First-principles data

[r2SCAN+U] Na-ordered P2-NaCo2O4 (#59): net magnetic moment = 0.00 μB/formula unit
[DFT-r2SCAN] CaAuSi (Imm2): net magnetic moment = 0.00 μB/formula unit
[DFT-r2SCAN] VRh (#123): net magnetic moment = 0.00 μB/formula unit
[r2SCAN+U] AlCr3O6 (#146): net magnetic moment = 3.0 μB/formula unit
[DFT-r2SCAN] Sc3MnN (#167) (remark: another spin order may be lower): net magnetic moment = 4.48 μB/formula unit
[DFT-r2SCAN] RbIn4Br5 (#123): net magnetic moment = 0.00 μB/formula unit
[DFT-HSE06] NaCuSe (#129): net magnetic moment = 0.00 μB/formula unit
[DFT-r2SCAN] Sc3OsC4 (#71): net magnetic moment = 0.00 μB/formula unit
[DFT-HSE06] LiBaLaWO6 (#4): net magnetic moment = 0.00 μB/formula unit
[HISS] SrMn2C2 (#139) (remark: other calculations of this phase find no net moment): net magnetic moment = 4.65 μB/formula unit
[r2SCAN+rVV10] KTcN2 (Cmce): net magnetic moment = 0.00 μB/formula unit
[DFT-r2SCAN] Zr4Be2Ge6TeS (#99): net magnetic moment = 0.00 μB/formula unit
[DFT-r2SCAN] Ni5Cu2Zn6 (#217): net magnetic moment = 0.00 μB/formula unit
[HSEsol] KAu3S2 (#194): net magnetic moment = 0.00 μB/formula unit
[DFT-r2SCAN] Na2AuCoO4 (Pm): net magnetic moment = 0.00 μB/formula unit
[r2SCAN+U] Cu2FeF6 (#18): net magnetic moment = 0.00 μB/formula unit